## a-Si0.58Al0.42O0.632N0.772
r²SCAN+rVV10 results
remark: a learned potential made the glass
isochoric specific heat capacity from harmonic phonons at 500 K: 0.979 kJ/(kg K)
isochoric specific heat capacity from harmonic phonons at 600 K: 1.04 kJ/(kg K)

## CaZnO2 (No. 62), at 300 K
DFT (r2SCAN) results
intragrain lattice thermal conductivity along a for a grain size of 100 nm: 2.3 W/mK
b-axis lattice thermal conductivity of a single 100 nm grain: 4.7 W/mK
phonon thermal conductivity in the c direction inside one 100 nm grain: 2.4 W/mK

## CaWO4 (No. 13)
DFT (r2SCAN) results
vibrational free energy at 50 K: 70 meV atom⁻¹
vibrational free energy at 100 K: 68 meV atom⁻¹
vibrational free energy at 200 K: 58 meV atom⁻¹
vibrational free energy at 298 K: 41 meV atom⁻¹
vibrational free energy at 600 K: -47 meV atom⁻¹
vibrational free energy at 1000 K: -218 meV atom⁻¹

## Zr2Sb (No. 139), (101) facet, terminated by half a layer of Zr over Zr and Sb
DFT (r2SCAN) results
out-of-plane displacement of outer zirconium atoms (positive away from the slab centre): -0.17 Å